Formula & Space group & System & Theory & Remark & Most positive stable net charge [e] & Lowest charge at which the defect is stable [e] \\
\hline
monoclinic HfO₂ & P2₁/c & silicon-lithium pair (Si_Hf–Liᵢ) & hybrid DFT (HSE06) & shallow levels aren't counted & 1 & -1 \\